Computed values

Q: What does r²SCAN give for V<sub>12</sub>Ge<sub>3</sub>As (space group Pmmm)?
A: The energy above hull is 1 meV/atom, the cohesive energy is 4.83 eV/atom, the states at Fermi level is 1.30 per eV per atom, the unenhanced Sommerfeld coefficient is 49.1 mJ/(mol K²) and the density is 7.10 g/cm³.